Simulation summary

Crystal  Space group  Theory  Result
C14H6N4O7  No. 4  r²SCAN+rVV10 shifted to the HSE06 gap  calculated onset above band gap 0.00 eV; onset of direct absorption at 10 per μm 3.41 eV; direct absorption at 589 nm 0.00 per μm; efficiency of an ideal solar cell 0.5 μm thick by direct absorption 11.4 %
HgPaCl4  No. 74  r²SCAN+rVV10 shifted to the HSE06 gap  calculated onset above band gap 0.63 eV; onset of direct absorption at 10 per μm 4.55 eV; direct absorption at 589 nm 0.00 per μm; efficiency of an ideal solar cell 0.5 μm thick by direct absorption 6.4 %
NbHTe2  No. 160  r²SCAN+rVV10 shifted to the HSE06 gap  calculated onset above band gap 0.54 eV; onset of direct absorption at 10 per μm 2.18 eV; direct absorption at 589 nm 5.2 per μm; efficiency of an ideal solar cell 0.5 μm thick by direct absorption 14.7 %
BaSnS2  Pnma  r²SCAN+rVV10 shifted to the HSE06 gap  calculated onset above band gap 0.14 eV; onset of direct absorption at 10 per μm 2.63 eV; direct absorption at 589 nm 1.8 per μm; efficiency of an ideal solar cell 0.5 μm thick by direct absorption 20.0 %
RaP3  No. 12  r²SCAN+rVV10 shifted to the HSE06 gap  calculated onset above band gap 0.62 eV; onset of direct absorption at 10 per μm 2.26 eV; direct absorption at 589 nm 5.7 per μm; efficiency of an ideal solar cell 0.5 μm thick by direct absorption 20.9 %
Y3CuGeSe7  No. 173  r²SCAN shifted to the HSE06 gap  calculated onset above band gap 0.31 eV; onset of direct absorption at 10 per μm 2.98 eV; direct absorption at 589 nm 0.0074 per μm; efficiency of an ideal solar cell 0.5 μm thick by direct absorption 13.1 %
GdPuO4  I41/amd  r²SCAN shifted to the HSE06 gap  calculated onset above band gap 0.47 eV; onset of direct absorption at 10 per μm 2.37 eV; direct absorption at 589 nm 3.3 per μm; efficiency of an ideal solar cell 0.5 μm thick by direct absorption 20.2 %
Pa2SeBr8  C2/m  r²SCAN+rVV10 shifted to the HSE06 gap  calculated onset above band gap 0.00 eV; onset of direct absorption at 10 per μm 2.11 eV; efficiency of an ideal solar cell 0.5 μm thick by direct absorption 22.3 %
Tl3TaSe2S2  No. 42  r²SCAN+rVV10 shifted to the HSE06 gap  calculated onset above band gap 0.31 eV; onset of direct absorption at 10 per μm 3.08 eV; direct absorption at 589 nm 0.00 per μm; efficiency of an ideal solar cell 0.5 μm thick by direct absorption 7.2 %
Pa2O2SeS2  R-3m  r²SCAN+rVV10 shifted to the HSE06 gap  calculated onset above band gap 0.05 eV; onset of direct absorption at 10 per μm 1.86 eV; direct absorption at 589 nm 18 per μm; efficiency of an ideal solar cell 0.5 μm thick by direct absorption 30.2 %
Hg5At2  No. 12  r²SCAN+rVV10 shifted to the HSE06 gap  calculated onset above band gap 0.53 eV; onset of direct absorption at 10 per μm 1.53 eV; direct absorption at 589 nm 49 per μm; efficiency of an ideal solar cell 0.5 μm thick by direct absorption 13.5 %
AgBiTe2  No. 62  r²SCAN+rVV10 shifted to the HSE06 gap  calculated onset above band gap 0.39 eV; onset of direct absorption at 10 per μm 1.66 eV; direct absorption at 589 nm 37 per μm; efficiency of an ideal solar cell 0.5 μm thick by direct absorption 22.1 %